At the r2SCAN+U level, the sodium neptunium oxide Na2NpO3 [C2/m, #12] shows a distance between the nearest neptunium and oxygen atoms of 2.25 Å and a distance between the nearest sodium and oxygen atoms of 2.38 Å.
According to HSE06 + spin-orbit coupling, holes in Cs2H6TeO6Cl2 [P2_1/c, #14] (remark: The holes are so heavy that they may hop rather than move in bands, which the calculation assumes) has a thermopower at 600 K for a doping level of 1e+18 cm⁻³ of 809 uV/K, a thermopower at 600 K for a doping level of 1e+19 cm⁻³ of 611 uV/K, a thermopower at 600 K for a doping level of 1e+20 cm⁻³ of 412 uV/K and a thermopower at 600 K for a doping level of 1e+21 cm⁻³ of 211 uV/K.